compound  symmetry  theory  remark  result
Ni$_{2}$Al$_{3}$ intermetallic  I4/mmm, no. 139  MACE-MPA-0 (machine-learned potential)  -  volume of the conventional unit cell (Z = 2) 126.5 Å³; volume per atom 12.65 Å³
TaInS$_{2}$ (tantalum indium sulfide)  P-6m2, no. 187  DFT-PBE  -  unit cell volume (Z = 1) 85.98 Å³; volume per atom 21.50 Å³
Fe$_{4}$Co intermetallic  R-3m, no. 166  SevenNet-l3i5 (machine-learned potential)  -  unit cell volume (hexagonal axes, Z = 3) 176.8 Å³
La$_{3}$Cu$_{3}$Sb$_{4}$ (lanthanum copper antimonide)  I-43d, no. 220  r2SCAN+rVV10  -  volume of the conventional unit cell 952.4 Å³; number of atoms in the cell 40
Zr3C2  P-3m1  PET-MAD-S 1.6 (machine-learned potential)  -  volume of the unit cell (5 atoms) 80.01 Å³
Co$_{4}$HfZrSi$_{4}$ (cobalt hafnium zirconium silicide)  C2/m, no. 12  SevenNet-0 (machine-learned potential)  -  unit-cell volume 269.7 Å³; number of formula units Z 2
6H-ZnS  -  DFT-PBEsol  -  unit cell volume 230.4 Å³; number of atoms in the cell 12
Ga$_{3}$NPSb  Imm2, no. 44  DFT (r2SCAN)  -  unit cell volume (Z = 2) 231.5 Å³
Sr$_{2}$ZrNbO$_{6}$ (strontium zirconium niobium oxide)  P4/mmm, no. 123  revPBE  -  unit cell volume (Z = 1) 142.2 Å³; volume per atom 14.22 Å³
Mg$_{4}$CdHgBe$_{2}$Se$_{8}$  Pm, no. 6  PET-MAD-S 1.6 (machine-learned potential)  -  unit cell volume (16 atoms) 395.2 Å³
LuAuTe2  Pna21  r2SCAN+rVV10  -  cell volume 457.1 Å³; number of atoms in the cell 16; volume per atom 28.57 Å³
shandite-type Co$_{3}$Sn$_{2}$S$_{2}$  -  MACE-MPA-0 (machine-learned potential)  -  conventional cell volume (hexagonal axes, 21 atoms) 326.5 Å³; volume per atom 15.55 Å³
ordered Si$_{0.5}$Ge$_{0.25}$Sn$_{0.25}$  R-3m, no. 166  HISS  -  conventional cell volume (hexagonal axes) 572.1 Å³; number of atoms in the cell 24
RbTaCl$_{6}$ (rubidium tantalum chloride)  R-3m, no. 166  DFT (r2SCAN)  doubtful: two programs disagree under PBEsol  volume of the conventional unit cell (hexagonal axes, Z = 3) 699.4 Å³
Rb$_{2}$KIrF$_{6}$ (rubidium potassium iridium fluoride)  Fm-3m, no. 225  DFT-PBEsol  -  conventional cell volume 711.2 Å³; number of atoms in the cell 40; volume per atom 17.78 Å³
Ta$_{5}$VIrSb (tantalum vanadium iridium antimonide)  Pmm2, no. 25  r2SCAN+rVV10  -  unit-cell volume (Z = 1) 136.3 Å³
SnSeS  P3m1, no. 156  hybrid DFT (HSE06)  -  volume of the unit cell 83.34 Å³; number of atoms in the cell 3; volume per atom 27.78 Å³
Sc$_{4}$HfAg intermetallic  P4/mmm, no. 123  DFT (r2SCAN)  -  unit cell volume 137.1 Å³; number of formula units Z 1
Cs$_{2}$InBi intermetallic  I4$_{1}$cd, no. 110  r2SCAN+rVV10  -  cell volume (64 atoms) 2968 Å³
Ni$_{5}$PdTe$_{12}$ (nickel palladium telluride)  C2/m, no. 12  r2SCAN+rVV10  -  volume of the unit cell 852.5 Å³; number of formula units Z 2
V$_{4}$MnRu intermetallic  P4/mmm, no. 123  DFT (r2SCAN)  -  cell volume (6 atoms) 76.33 Å³
Na$_{2}$Y$_{2}$CdTe$_{5}$ (sodium yttrium cadmium telluride)  P3m1, no. 156  r2SCAN+rVV10  -  unit cell volume (Z = 1) 318.9 Å³
ordered W$_{0.5}$Mo$_{0.5}$O$_{3}$  Pc, no. 7  DFT (r2SCAN)  -  conventional cell volume 211.2 Å³; number of atoms in the cell 16; volume per atom 13.20 Å³
DyPd2Ga3  P6/mmm  DFT (r2SCAN)  -  unit cell volume 103.1 Å³; number of atoms in the cell 6
RhH2  Fm-3m  DFT (r2SCAN)  -  unit cell volume 81.00 Å³; number of atoms in the cell 12
cubic perovskite CsCaF$_{3}$  Pm-3m, no. 221  hybrid DFT (HSE06)  -  conventional cell volume (Z = 1) 93.95 Å³; volume per atom 18.79 Å³
Ag$_{3}$Br (silver bromide)  Pmma, no. 51  rev-vdW-DF2  -  volume of the unit cell 345.8 Å³; number of formula units Z 4
MgZn$_{4}$S$_{4}$Se  R3m, no. 160  SOGGA  -  volume of the conventional unit cell (hexagonal axes, 30 atoms) 608.8 Å³
GaSiCl$_{3}$  P2/m, no. 10  r2SCAN+rVV10  -  cell volume V 547.6 Å³; number of atoms in the cell 20
In$_{3}$Te (indium telluride)  Imm2, no. 44  DFT (LDA)  -  unit cell volume (8 atoms) 220.4 Å³
HfTa$_{2}$N (hafnium tantalum nitride)  P4/nmm, no. 129  DFT (r2SCAN)  -  conventional cell volume (Z = 2) 120.8 Å³
Hf$_{3}$Ta$_{2}$AlC$_{2}$ (hafnium tantalum aluminum carbide)  Cm, no. 8  DFT (r2SCAN)  -  unit cell volume (Z = 2) 257.7 Å³